{"formula": "Cd0.1875Mg0.8125S/ZnS0.3125Te0.6875 heterojunction grown on MgS0.5Se0.5(001)", "xc": "HSE06+SOC", "conduction band discontinuity ΔE_c (positive if higher in the second layer) [eV]": -0.005, "valence band discontinuity ΔE_v (positive if higher in the first layer) [eV]": -2.048, "computed E_g(first layer) [eV]": 3.800, "computed E_g(second layer) [eV]": 1.747}
{"formula": "Sr0.5Pb0.5Zr0.25Hf0.75O3/BiScO3 on LaInO3(001)", "xc": "a dielectric-dependent hybrid+SOC", "remark": "this method failed a lab check: barrier for electrons", "conduction band discontinuity ΔE_c (positive if higher in the second layer) [eV]": -1.077}
{"formula": "β-Al0.5Ga1.5O3/β-Al0.25In0.25Ga1.5O3 heterojunction grown on β-Ga2O3(010)", "xc": "a dielectric-dependent hybrid+SOC", "conduction band discontinuity ΔE_c (positive if higher in the second layer) [eV]": -0.469, "computed E_g(first layer) [eV]": 5.440, "computed E_g(second layer) [eV]": 5.016}
{"formula": "KSbO3/KTa0.5Sb0.5O3 on SrTiO3(001)", "xc": "a dielectric-dependent hybrid+SOC", "remark": "this method failed a lab check: barrier for electrons", "conduction band discontinuity ΔE_c (positive if higher in the second layer) [eV]": 3.855}
{"formula": "In0.625Al0.125Ga0.25As/In0.25Ga0.75As0.25Sb0.75 heterojunction grown on In0.75Al0.25As(001)", "xc": "HSE06+SOC", "conduction band discontinuity ΔE_c (positive if higher in the second layer) [eV]": 0.434, "valence band discontinuity ΔE_v (positive if higher in the first layer) [eV]": -0.647, "computed E_g(first layer) [eV]": 0.618, "computed E_g(second layer) [eV]": 0.405}
{"formula": "ZnSe/Zn0.3125Cd0.6875S0.75Se0.25 heterojunction grown on ZnSe(001)", "xc": "HSE06+SOC", "conduction band discontinuity ΔE_c (positive if higher in the second layer) [eV]": -0.628, "valence band discontinuity ΔE_v (positive if higher in the first layer) [eV]": 0.363, "computed E_g(first layer) [eV]": 2.323, "computed E_g(second layer) [eV]": 2.059}
{"formula": "SrZr0.25Hf0.75O3/PbZrO3 heterojunction grown on SrZr0.25Hf0.75O3(001)", "xc": "a dielectric-dependent hybrid+SOC", "remark": "this method failed a lab check: barrier for electrons", "conduction band discontinuity ΔE_c (positive if higher in the second layer) [eV]": -1.391}
{"formula": "Al0.875Ga0.125P0.75Sb0.25/Al0.9375Ga0.0625As heterojunction grown on AlAs0.625P0.375(001)", "xc": "HSE06+SOC", "conduction band discontinuity ΔE_c (positive if higher in the second layer) [eV]": 0.141, "valence band discontinuity ΔE_v (positive if higher in the first layer) [eV]": 0.231, "computed E_g(first layer) [eV]": 1.50, "computed E_g(second layer) [eV]": 1.87}